{"formula": "ZrMo2S6", "sg": "#8", "xc": "PBE+D3(BJ)", "unit cell volume [Å³]": 328.6, "number of formula units Z": 2, "volume per atom [Å³]": 18.26}